Computed values

[HSE] Ag2CuF6 (space group P2/m): calculated E_g^dir = 1.93 eV
[HSE] MoAsTe2 (space group P-3m1): calculated E_g^dir = 1.44 eV